Within DFT-PBEsol, Cu6Si (P4/mmm) is found to have a cell volume V (Z = 1) of 86.38 Å³. tetragonal ordered Sc₀.₅Ga₀.₅N (P4/mmm, No. 123) was studied in SevenNet-0 (machine-learned potential), where its cell volume V (4 atoms) equals 43.05 Å³. Within rev-vdW-DF2, orthorhombic H₅NCl₂ (Imm2, No. 44) is found to have a cell volume V of 221.8 Å³, a number of formula units Z of 2 and a volume per atom of 13.86 Å³. Within hybrid DFT (HSE06), tetragonal GaGeNbO₆ (P4̄2₁m, No. 113) is found to have a cell volume V of 185.2 Å³, a number of atoms in the cell of 18 and a volume per atom of 10.29 Å³. Within hybrid DFT (HSE06), YNaGe2S4 (P2/m) is found to have a cell volume V of 168.8 Å³, a number of atoms in the cell of 8 and a volume per atom of 21.10 Å³. Within SCAN0, tetragonal Cs₂SnCl₄I₂ (I4/mmm, No. 139) is found to have a cell volume V (Z = 2) of 643.2 Å³. Ti4TaCrB4 (P3m1) was studied in PET-OMat-S (machine-learned potential), where its cell volume V (Z = 1) equals 134.3 Å³ and its volume per atom equals 13.43 Å³. tetragonal Mn₄Ru₂AlGa₅ (I4mm, No. 107) was studied in DFT-PBEsol (remark: not the ground state; doubtful: it relaxed to a cell whose proportions differ from the given one's by over 8%), where its cell volume V (24 atoms) equals 307.3 Å³. orthorhombic Pt₂AgCuAl₄ (Pmm2, No. 25) was studied in PET-OMat-S (machine-learned potential), where its cell volume V (8 atoms) equals 121.6 Å³. Within DFT (r2SCAN), monoclinic ordered Zn₀.₅Hg₀.₅Se (Cm, No. 8) is found to have a cell volume V of 415.2 Å³ and a number of atoms in the cell of 16. Within r²SCANh, monoclinic Mg₃₂CrV₇O₄₀ (P2/m, No. 10) is found to have a cell volume V (Z = 1) of 752.8 Å³. orthorhombic YAsSe (Pnma, No. 62) was studied in DFT (r2SCAN), where its cell volume V equals 269.2 Å³, its number of atoms in the cell equals 12 and its volume per atom equals 22.44 Å³.